DFT results

[HSEsol] HfIBr2 (C2/m): cell volume V = 527.0 Å³, number of formula units Z = 4
[HISS] cubic TiMnRhSn (F-43m, No. 216): volume of the unit cell = 232.1 Å³, number of formula units Z = 4
[PBEsol] Sn2CSi5 (P-42m): unit cell volume (8 atoms) = 160.1 Å³
[r2SCAN+U] triclinic Li5Mn3Ti2O10 (P-1, No. 2): conventional cell volume = 191.0 Å³, number of atoms in the cell = 20
[SevenNet-0+D3(BJ) (machine-learned potential)] monoclinic AgZnInSe3 (Cm, No. 8): volume of the conventional unit cell = 312.4 Å³, number of atoms in the cell = 12
[r2SCAN] Y2ScGaN4 (P4mm): volume of the conventional unit cell (8 atoms) = 102.8 Å³
[PBE] α-CdSO4 (Pmn21): unit cell volume = 156.4 Å³, number of atoms in the cell = 12
[AM05] TiRh2Ga (P4/mmm): unit cell volume (4 atoms) = 55.51 Å³, volume per atom = 13.88 Å³
[r2SCAN+rVV10] monoclinic Li2SO4·H2O (P21, No. 4): unit cell volume (Z = 2) = 198.0 Å³
[MACE-MPA-0 (machine-learned potential)] Bi2TiScO6 (Amm2) (remark: doubtful: it relaxed to a cell whose proportions differ from the given one's by over 8%): unit cell volume (Z = 2) = 296.7 Å³
[PBEsol] Ru2CoSn (P4/mmm): volume of the unit cell = 56.97 Å³, number of formula units Z = 1
[vdW-DF-cx] rhombohedral PdAu (R-3m, No. 166): volume of the conventional unit cell (hexagonal axes) = 95.20 Å³, number of atoms in the cell = 6
[PBEsol] tetragonal Zr8Ge7MoO32 (I-4, No. 82): cell volume (Z = 2) = 1005 Å³
[r2SCAN] Heusler ScPd2Al: cell volume = 255.2 Å³, number of atoms in the cell = 16
[PBEsol] tetragonal Sr2SnTiO6 (P4/mmm, No. 123): cell volume V = 126.1 Å³, number of formula units Z = 1
[PBEsol] hexagonal LaPdSi (P63/mmc, No. 194): volume of the conventional unit cell (Z = 2) = 130.5 Å³
[OFR2] rutile NiF2 (P42/mnm): unit cell volume (6 atoms) = 65.52 Å³
[rVV10] tetragonal Pb2OTe (P-4m2, No. 115): volume of the conventional unit cell = 110.2 Å³, number of atoms in the cell = 4
[r2SCAN] tetragonal NbVMo2F12 (I4/mmm, No. 139) (remark: not the ground state; doubtful: two programs disagree under PBEsol): cell volume V = 538.6 Å³, number of atoms in the cell = 32
[rev-vdW-DF2] orthorhombic AlSeCl (Pmmn, No. 59): conventional cell volume = 130.2 Å³, number of formula units Z = 2, volume per atom = 21.70 Å³
[rVV10] trigonal ZrW2Se8 (P-3m1, No. 164): cell volume V = 325.1 Å³, number of atoms in the cell = 11
[r2SCAN] K2SnAs2S6 (P-3): unit cell volume = 284.7 Å³, number of formula units Z = 1
[LDA+U] hexagonal FrMnBr3 (P63/mmc, No. 194) (remark: not the ground state): conventional cell volume (10 atoms) = 305.7 Å³
[r2SCAN+D3(BJ)] rhombohedral As (R-3m, No. 166): unit-cell volume (hexagonal axes) = 282.7 Å³, number of atoms in the cell = 12